First-principles data

CaMn4P12 (Im-3) by r²SCAN → unscreened plasma energy of free electrons 1.87 eV, lowest plasmon 20.50 eV, sunlight absorbed by an opaque piece 56 %, daylight through a 10 nm film 26 %, mean interband ε2 from 800 to 2500 nm 18
Y₆BiAs₂P₃ (C2/m, monoclinic) by r²SCAN → unscreened plasma energy of free electrons 1.85 eV, least unscreened plasma energy over polarisations 1.79 eV, lowest plasmon 16.07 eV, sunlight absorbed by an opaque piece 63 %, daylight through a 10 nm film 41 %, width of hyperbolic range 0.00 eV
La₈Ir₃PTe₄ (R3̄m, rhombohedral) by r2SCAN+rVV10 → unscreened plasma energy of free electrons 2.31 eV, least unscreened plasma energy over polarisations 2.10 eV, lowest plasmon 11.25 eV, sunlight absorbed by an opaque piece 63 %, daylight through a 10 nm film 37 %, width of hyperbolic range 0.00 eV
Rh₄Zn₂AlSn (P4/mmm, tetragonal) by r²SCAN → unscreened plasma energy of free electrons 4.81 eV, lowest plasmon 18.88 eV, sunlight absorbed by an opaque piece 46 %, daylight through a 10 nm film 24 %, width of hyperbolic range 0.00 eV, mean interband ε2 from 800 to 2500 nm 19